Computed values

r2SCAN + spin-orbit coupling run on Sr2GaTaO6 [Fm-3m] finished: k-linear conduction-band spin-splitting coefficient = 0.00 eV Å